According to r2SCAN, the V_Pd[0] defect in vacancy-ordered double perovskite potassium hexachloropalladate(IV) (Pd-rich conditions) (remark: ends as Cl on Pd's site beside a vacancy of Cl) has a ΔM_net of 0.0 μB. According to r2SCAN, the V_Ca[0] defect in olivine-type CaMgGeO₄ (Ca-rich conditions) has a ΔM_net of 0.0 μB.